DFT results

La<sub>2</sub>MgN (R3m) / r2SCAN+rVV10 / imaginary part of the dielectric constant due to interband transitions at 0.5 eV: 76 / imaginary part of the dielectric constant due to interband transitions at 0.75 eV: 49 / imaginary part of the dielectric constant due to interband transitions at 1 eV: 31 / imaginary part of the dielectric constant due to interband transitions at 1.25 eV: 30 / imaginary part of the dielectric constant due to interband transitions at 1.5 eV: 21 / imaginary part of the dielectric constant due to interband transitions at 2 eV: 9.6